Crystal	Space group	Method	Result
Sn2ZnNa2S6	Fdd2	r2SCAN+D4	unit cell volume (88 atoms) 2236 Å³; volume per atom 25.41 Å³
LiOH	Ama2	HSE06 hybrid DFT	unit cell volume (12 atoms) 92.61 Å³; volume per atom 7.718 Å³
BiLaRb2TeS3	Pm	HSE06 hybrid DFT	unit cell volume 260.3 Å³; number of formula units Z 1
Ti16Fe12CuCa3O48	Cm	r2SCAN+U	unit cell volume 1670 Å³; number of formula units Z 2; volume per atom 10.44 Å³
CrNbZrN3	Imm2	PET-OMat-S (machine-learned potential)	unit cell volume (Z = 2) 129.4 Å³
Mn2YSbO6	R3	PBE+U	unit cell volume (hexagonal axes, 30 atoms) 384.6 Å³
GaTa2Si	P6_3/mmc	PET-OMat-S (machine-learned potential)	unit cell volume (8 atoms) 141.7 Å³
Al2ScLaO6	R3	GGA-PBEsol	unit cell volume (hexagonal axes, 30 atoms) 310.9 Å³